{"compound": "half-Heusler MgPtSb", "space_group": "F4̄3m", "method": "GGA-PBEsol", "cell volume V (Z = 4) [Å³]": 247.1}
{"compound": "Cu₂RhAl₃ intermetallic", "space_group": "P4/mmm", "method": "AM05", "cell volume V (6 atoms) [Å³]": 78.28, "volume per atom [Å³]": 13.05}
{"compound": "LuSbO₄", "space_group": "I4₁/amd", "method": "r²SCAN", "cell volume V (Z = 4) [Å³]": 340.5}
{"compound": "Cd₄Se₃S", "space_group": "P4̄3m", "method": "PBE+D3", "cell volume V [Å³]": 223.5, "number of formula units Z": 1}
{"compound": "Au₄Ag₅In₃ intermetallic", "space_group": "P3m1", "method": "PET-OMat-S (machine-learned potential)", "cell volume V (Z = 1) [Å³]": 227.9}
{"compound": "LaNiRuSi2", "space_group": "I-4m2", "method": "TM", "cell volume V [Å³]": 166.1, "number of atoms in the cell": 10}
{"compound": "InAl4N5", "space_group": "R-3m", "method": "SevenNet-l3i5 (machine-learned potential)", "cell volume V (hexagonal axes) [Å³]": 279.6, "number of formula units Z": 3}
{"compound": "strontium osmium oxide Sr₂OsO₅", "space_group": "C2/c", "method": "r²SCAN", "cell volume V [Å³]": 445.8, "number of formula units Z": 4}